First-principles data

Formula & Symmetry & Method & Remark & Result \\
\hline
rhombohedral CrFe3Hf2 & R-3m, #166 & DFT-r2SCAN & - & unit cell volume (hexagonal axes, Z = 3) 261.0 Å³ \\
beta-Sc & - & DFT-PBE & - & volume of the unit cell (2 atoms) 49.86 Å³ \\
orthorhombic La4Ni3Ru & Pmm2, #25 & DFT-r2SCAN & doubtful: it relaxed to a cell whose proportions differ from the given one's by over 8% & unit cell volume (8 atoms) 183.1 Å³ \\
NaLiSe2 & P63/mmc & DFT (LDA) & - & unit cell volume 164.2 Å³; number of atoms in the cell 8 \\
tetragonal Ba3O2S & I4/mmm, #139 & DFT-PBEsol & - & unit cell volume (12 atoms) 305.9 Å³ \\
trigonal Br6InRbSn & P312, #149 & DFT-PBEsol & - & unit cell volume 345.1 Å³; number of formula units Z 1; volume per atom 38.34 Å³ \\
orthorhombic Cu3In2 & Fddd, #70 & SevenNet-l3i5 (machine-learned potential) & - & unit cell volume (40 atoms) 669.3 Å³ \\
BaCa3Se4 & Cmmm & DFT-HSE06 & - & unit-cell volume 461.0 Å³; number of atoms in the cell 16; volume per atom 28.81 Å³ \\
Lu2YSiC & Cmcm & DFT-PBEsol & - & cell volume V (20 atoms) 395.4 Å³ \\
monoclinic ClI2 & C2, #5 & rVV10 & - & cell volume 446.5 Å³; number of formula units Z 4 \\
monoclinic AgS2Y & P2/m, #10 & HISS & - & unit-cell volume 187.6 Å³; number of formula units Z 2 \\
monoclinic Pt2SSe4TaTe & Cm, #8 & HSE06+D3(BJ) & - & unit cell volume (18 atoms) 370.3 Å³; volume per atom 20.57 Å³ \\
monoclinic Ag2CdSSiTe3 & Cm, #8 & HSE06+D3 & - & unit cell volume (16 atoms) 439.7 Å³ \\
monoclinic Ag5Au2 & C2/c, #15 & DFT-r2SCAN & - & unit cell volume 486.6 Å³; number of atoms in the cell 28 \\
hexagonal GaN & P6_3/mmc, #194 & DFT-PBEsol & doubtful: it relaxed to a cell whose proportions differ from the given one's by over 8% & unit cell volume 45.43 Å³; number of atoms in the cell 4; volume per atom 11.36 Å³ \\
orthorhombic Nb6PbTe & Cmcm, #63 & DFT-r2SCAN & - & conventional cell volume (32 atoms) 706.6 Å³ \\
tetragonal Al2Fe5Ta & I4_1md, #109 & DFT-r2SCAN & - & unit cell volume 409.3 Å³; number of formula units Z 4 \\
monoclinic As2NbP2W & Cm, #8 & DFT-r2SCAN & - & unit cell volume (Z = 2) 199.4 Å³ \\
monoclinic H3O8TiY3 & P2_1/m, #11 & DFT-r2SCAN & - & unit cell volume (30 atoms) 327.3 Å³; volume per atom 10.91 Å³ \\
monoclinic Nb2O8ScY & P2, #3 & DFT-r2SCAN & - & unit cell volume (12 atoms) 144.3 Å³ \\
monoclinic CsGeKS2Se & C2/m, #12 & r2SCAN+rVV10 & - & conventional cell volume (24 atoms) 751.9 Å³ \\
rhombohedral CdInNi3S2 & R-3m, #166 & DFT-PBEsol & - & unit cell volume (hexagonal axes, Z = 3) 328.4 Å³ \\
Zn3CdHgSeTe4 & Pm & DFT-PBEsol & - & volume of the conventional unit cell (20 atoms) 586.0 Å³; volume per atom 29.30 Å³ \\
Heusler GaHfPd2 & - & B3LYP & - & unit cell volume 271.0 Å³; number of formula units Z 4; volume per atom 16.94 Å³ \\
monoclinic BaMoNpO6 & C2, #5 & r2SCAN+U & - & unit-cell volume (Z = 2) 300.8 Å³ \\
orthorhombic AgMo4 & Fmmm, #69 & PET-OMat-S (machine-learned potential) & - & volume of the conventional unit cell (20 atoms) 322.9 Å³ \\
cubic Cd2MgTh & Fm-3m, #225 & DFT-r2SCAN & - & unit cell volume (16 atoms) 398.6 Å³ \\
Ti2TaNbNi4Al8 & Fmm2 & DFT-PBEsol & - & unit-cell volume 911.3 Å³; number of formula units Z 4 \\
cubic BF4InSe & F-43m, #216 & DFT-PBEsol & - & unit cell volume (28 atoms) 379.0 Å³ \\
triclinic F4NiSn & P-1, #2 & r2SCAN+U & - & conventional cell volume 160.7 Å³; number of formula units Z 2 \\
rhombohedral AlSiTe3 & R-3, #148 & DFT-r2SCAN & - & cell volume (hexagonal axes, 30 atoms) 912.0 Å³; volume per atom 30.40 Å³ \\
CoIn4 & I4/mmm & DFT-HSE06 & - & unit cell volume 227.4 Å³; number of atoms in the cell 10 \\